When the (10$\bar{1}$1) facet of hexagonal FeGe (P6/mmm, #191) (top layer half a layer of Fe, then Ge) is calculated with r²SCAN, the moment within spheres of topmost atoms (Fe) is 2.79 μB.
When C3 Ge1 Si6 (R3m, #160) (at 3 GPa) is calculated with GFN1-xTB (tight binding) (remark: doubtful: the cell's symmetry or starting geometry may have kept it from a lower structure), the density of states within about 0.2 eV of the Fermi level is 0.347 states/eV per atom.
When Rb2Mg5As4 (Cmcm) is calculated with r²SCAN+rVV10, the nearest neighbours (Mg–As) is 2.61 Å and the nearest neighbours (Rb–As) is 3.48 Å.
We ran Meep, on r²SCAN+U with the gap of HSE06 on the chromium titanium vanadium oxide CrTi$_2$V$_2$O$_8$ (P1, #1) and found that its wire-grid extinction ratio at 193 nm is 35.9 dB and its wire-grid transmittance at 193 nm is 26 %.
When Mn2N (P63/mmc) is calculated with vdW-DF, the lowest optical phonon at the zone centre (negative if imaginary) is 147.0 cm⁻¹.
We ran r²SCAN on Si–Y–O–N glass (32.6 at.% Si, 2.1 at.% Y, 59.5 at.% O and 5.9 at.% N) (remark: a learned potential made the glass) and found that its theoretical gap with tail states is 4.673 eV.
When MoIr5 (Cmmm) is calculated with r²SCAN, the formation energy is -0.22 eV/atom.
When Sb1 Te1 Y1 (I4/mmm, #139) is calculated with r²SCAN+rVV10, the shear modulus is 39.0 GPa, the Young's modulus is 97.9 GPa, the Poisson ratio is 0.26, the density is 6.67 g/cm³, the hydrostatic bulk modulus is 66.4 GPa and the universal anisotropy index is 0.68.
When Ta–Ge–Al–O glass (17.9 at.% Ta, 9.6 at.% Ge, 3.4 at.% Al and 69.1 at.% O) is calculated with r²SCAN+rVV10 (remark: a learned potential made the glass), the harmonic heat capacity (500 K) is 0.421 J/(g K) and the harmonic heat capacity (600 K) is 0.438 J/(g K).
We ran r²SCAN on a dilute Cu solute in YNi4As2 (P42/mnm) (remark: it replaces Ni; with a chemical potential of 0.0 eV for the replaced atom) and found that its heat of solution from its element is 0.31 eV.
We ran r²SCAN + SOC on wurtzite-stannite Cu$_2$HgSiSe$_4$ (remark: The undoped crystal's own electrons and holes change the coefficient by 10 μV/K or more up to 10¹⁹ per cm³ at 600 K and up to 10²⁰ at 900 K, and the second set's often at heavier doping and lower temperature too. Those values, of which some even have their sign reversed, hang on the gap, and on giving electrons and holes the same relaxation time. r2SCAN usually makes a gap too narrow. HSE06 gives these bands a gap of 1.01 eV) and found that its undoped Seebeck coefficient with scattering by density of states (300 K) is -458 μV/K, its undoped Seebeck coefficient with scattering by density of states (600 K) is -215 μV/K and its undoped Seebeck coefficient with scattering by density of states (900 K) is -139 μV/K.
When Tb2ZrS5 (Pnma) is calculated with r²SCAN, the electron density of states mass is 0.81 m_e, the effective density of conduction states at 300 K is 1.8e+19 per cm³, the distance to the next conduction band is 0.33 eV, the hole mass is 0.69 m_e, the hole density of states mass is 0.66 m_e and the effective density of valence states at 300 K is 1.3e+19 per cm³.